Computed values

At the r2SCAN level, Fe4BeAs2 in I4/mcm shows a net magnetic moment of 9.66 μB per formula unit.
According to r²SCAN+rVV10, RbKSe in F-43m has a total magnetic moment of 0.00 μB per formula unit.
At the r2SCAN level, Mn$_{6}$Ga$_{5}$ in P6$_{3}$/mmc, no. 194 shows a total magnetic moment per formula unit of 0.00 μB.
At the r2SCAN level, LaI2 in I4/mmm shows a magnetic moment of 0.00 μB/formula unit.
At the r2SCAN level, CaH(BH$_{4}$) in R3, no. 146 shows a net moment of 0.00 μB per formula unit.
At the PBEsol level, TiNb$_{4}$Mo$_{3}$ in R$\bar{3}$m, no. 166 shows a magnetic moment of 0.00 μB per formula unit.
At the r2SCAN level, Mg$_{2}$TiFe$_{3}$O$_{8}$ in C2/c, no. 15 shows a total magnetic moment per formula unit of 0.00 μB.
At the r²SCAN+U level, TlVF4 in P21/m shows a net moment of 0.00 μB per formula unit.